Calculated properties

CsNiBr3 (space group P63/mmc) by r2SCAN+U+rVV10 → one-dimensional rms displacement of Cs atoms at 298 K 0.162 Å, one-dimensional rms displacement of Ni atoms at 298 K 0.123 Å, one-dimensional rms displacement of Br atoms at 298 K 0.134 Å
Zn2(PO4)(OH) (space group P-1) by r²SCAN → one-dimensional rms displacement of Zn atoms at 298 K 0.094 Å, one-dimensional rms displacement of H atoms at 298 K 0.162 Å, one-dimensional rms displacement of P atoms at 298 K 0.073 Å, one-dimensional rms displacement of O atoms at 298 K 0.094 Å
SnSiO3 (space group P2/c) by r²SCAN → one-dimensional rms displacement of Sn atoms at 298 K 0.105 Å, one-dimensional rms displacement of Si atoms at 298 K 0.079 Å, one-dimensional rms displacement of O atoms at 298 K 0.106 Å
MgTe (space group F-43m) by r2SCAN+rVV10 → one-dimensional rms displacement of Mg atoms at 298 K 0.142 Å, one-dimensional rms displacement of Te atoms at 298 K 0.131 Å
Ag2CdO4 (space group I41/amd) by r²SCAN → one-dimensional rms displacement of Ag atoms at 298 K 0.101 Å, one-dimensional rms displacement of Cd atoms at 298 K 0.116 Å, one-dimensional rms displacement of O atoms at 298 K 0.116 Å
manganese chromium tantalum oxide Mn$_{2}$CrTaO$_{6}$ (space group R3, No. 146) by r2SCAN+U → one-dimensional rms displacement of Mn atoms at 298 K 0.082 Å, one-dimensional rms displacement of Cr atoms at 298 K 0.055 Å, one-dimensional rms displacement of Ta atoms at 298 K 0.056 Å, one-dimensional rms displacement of O atoms at 298 K 0.076 Å
WMoSe$_{3}$S (space group P3m1, No. 156) by r2SCAN+rVV10 → one-dimensional rms displacement of W atoms at 298 K 0.064 Å, one-dimensional rms displacement of Mo atoms at 298 K 0.065 Å, one-dimensional rms displacement of Se atoms at 298 K 0.072 Å, one-dimensional rms displacement of S atoms at 298 K 0.073 Å
triclinic magnesium pyrovanadate by r²SCAN → one-dimensional rms displacement of Mg atoms at 298 K 0.084 Å, one-dimensional rms displacement of V atoms at 298 K 0.076 Å, one-dimensional rms displacement of O atoms at 298 K 0.101 Å
CuHg2AlS4 (space group I-4) by r²SCAN → one-dimensional rms displacement of Cu atoms at 298 K 0.133 Å, one-dimensional rms displacement of Hg atoms at 298 K 0.156 Å, one-dimensional rms displacement of Al atoms at 298 K 0.098 Å, one-dimensional rms displacement of S atoms at 298 K 0.108 Å
manganese indium carbide Mn$_{3}$InC (space group Pm-3m, No. 221) by r²SCAN → one-dimensional rms displacement of Mn atoms at 298 K 0.076 Å, one-dimensional rms displacement of In atoms at 298 K 0.076 Å, one-dimensional rms displacement of C atoms at 298 K 0.072 Å
Pb$_{2}$UTeO$_{8}$ (space group P2$_{1}$/c, No. 14) by r²SCAN → one-dimensional rms displacement of Pb atoms at 298 K 0.099 Å, one-dimensional rms displacement of U atoms at 298 K 0.065 Å, one-dimensional rms displacement of Te atoms at 298 K 0.066 Å, one-dimensional rms displacement of O atoms at 298 K 0.098 Å
Ag$_{2}$HgI$_{4}$ (silver mercury iodide) (space group I-4, No. 82) by r2SCAN+rVV10 → one-dimensional rms displacement of Ag atoms at 298 K 0.239 Å, one-dimensional rms displacement of Hg atoms at 298 K 0.211 Å, one-dimensional rms displacement of I atoms at 298 K 0.189 Å